1. InS in P63/mmc: HSE06 + SOC intrinsic a-axis conductivity normalised by the relaxation time τ at 900 K 9e-05 ×10¹⁸ per Ω m s, intrinsic electrical conductivity in the c direction divided by the relaxation time at 900 K 0.00017 ×10¹⁸ per Ω m s
2. GeAs4Te7 in P-3m1: r²SCAN + SOC (remark: The undoped crystal's own electrons and holes change the coefficient by 10 μV/K or more up to 10¹⁸ per cm³ at 300 K, up to 10¹⁹ at 600 K and up to 10²⁰ at 900 K, and the second set's often at heavier doping and lower temperature too. Those values, of which some even have their sign reversed, hang on the gap, and on giving electrons and holes the same relaxation time. r2SCAN usually makes a gap too narrow) intrinsic a-axis conductivity normalised by the relaxation time τ at 300 K 0.18 ×10¹⁸ per Ω m s, intrinsic a-axis conductivity normalised by the relaxation time τ at 600 K 1.8 ×10¹⁸ per Ω m s
3. Ca2MgBi2 in Cmc21: r²SCAN + SOC (remark: The undoped crystal's own electrons and holes change the coefficient by 10 μV/K or more up to 10¹⁸ per cm³ at 300 K, up to 10¹⁹ at 600 K and up to 10¹⁹ at 900 K, and the second set's often at heavier doping and lower temperature too. Those values, of which some even have their sign reversed, hang on the gap, and on giving electrons and holes the same relaxation time. r2SCAN usually makes a gap too narrow. HSE06 gives these bands a gap of 0.20 eV) intrinsic electrical conductivity in the c direction divided by the relaxation time at 300 K 0.075 ×10¹⁸ per Ω m s, intrinsic electrical conductivity in the c direction divided by the relaxation time at 600 K 0.66 ×10¹⁸ per Ω m s, intrinsic electrical conductivity in the c direction divided by the relaxation time at 900 K 1.6 ×10¹⁸ per Ω m s
4. Sr2Sn in Pnma: HSE06 + SOC intrinsic conductivity per unit relaxation time (σ/τ) at T = 300 K 2.2e-05 ×10¹⁸ per Ω m s, intrinsic conductivity per unit relaxation time (σ/τ) at T = 600 K 0.016 ×10¹⁸ per Ω m s, intrinsic conductivity per unit relaxation time (σ/τ) at T = 900 K 0.20 ×10¹⁸ per Ω m s
5. ThGeTe in I4/mmm: r²SCAN + SOC (remark: The undoped crystal's own electrons and holes change the coefficient by 10 μV/K or more up to 10²⁰ per cm³ at 300 K, up to 10²¹ at 600 K and up to 10²¹ at 900 K, and the second set's often at heavier doping and lower temperature too. Those values, of which some even have their sign reversed, hang on the overlap, and on giving electrons and holes the same relaxation time. r2SCAN can close a real gap. HSE06 gives these bands no gap) intrinsic a-axis conductivity normalised by the relaxation time τ at 600 K 240 ×10¹⁸ per Ω m s, intrinsic a-axis conductivity normalised by the relaxation time τ at 900 K 290 ×10¹⁸ per Ω m s, intrinsic electrical conductivity in the c direction divided by the relaxation time at 300 K 57 ×10¹⁸ per Ω m s, intrinsic electrical conductivity in the c direction divided by the relaxation time at 600 K 60 ×10¹⁸ per Ω m s, intrinsic electrical conductivity in the c direction divided by the relaxation time at 900 K 63 ×10¹⁸ per Ω m s
6. WSeS in P-3m1: r²SCAN + SOC (remark: The undoped crystal's own electrons and holes change the coefficient by 10 μV/K or more up to 10¹⁸ per cm³ at 900 K, and the second set's often at heavier doping and lower temperature too. Those values hang on the gap, and on giving electrons and holes the same relaxation time. r2SCAN usually makes a gap too narrow. HSE06 gives these bands a gap of 1.33 eV) intrinsic conductivity per unit relaxation time (σ/τ) at T = 600 K 0.00078 ×10¹⁸ per Ω m s, intrinsic conductivity per unit relaxation time (σ/τ) at T = 900 K 0.030 ×10¹⁸ per Ω m s
7. defect chalcopyrite ZnAl2Te4: r²SCAN + SOC intrinsic a-axis conductivity normalised by the relaxation time τ at 900 K 7.3e-05 ×10¹⁸ per Ω m s, intrinsic electrical conductivity in the c direction divided by the relaxation time at 900 K 8e-05 ×10¹⁸ per Ω m s
8. SrSnSeS in Pmm2: HSE06 + SOC intrinsic a-axis conductivity normalised by the relaxation time τ at 300 K 6.1e-05 ×10¹⁸ per Ω m s, intrinsic a-axis conductivity normalised by the relaxation time τ at 600 K 0.018 ×10¹⁸ per Ω m s, intrinsic a-axis conductivity normalised by the relaxation time τ at 900 K 0.16 ×10¹⁸ per Ω m s, σbb/τ at zero doping and T = 300 K 0.00013 ×10¹⁸ per Ω m s, σbb/τ at zero doping and T = 600 K 0.036 ×10¹⁸ per Ω m s, σbb/τ at zero doping and T = 900 K 0.31 ×10¹⁸ per Ω m s